Computed values

1. PdNi7 [Pmmm]: GGA-PBE (remark: another spin order may be lower) total spin moment 4.77 μB/formula unit
2. dirubidium manganese tetrafluoride [Fmmm, #69]: mBJ magnetic moment 0.00 μB/formula unit